First-principles data

Calculations on In2CdPd9 (space group #164) with GGA-PBEsol yield a near-Fermi-level density of states (DOS, window half-width ≈ 0.4 eV) of 0.838 states/eV per atom.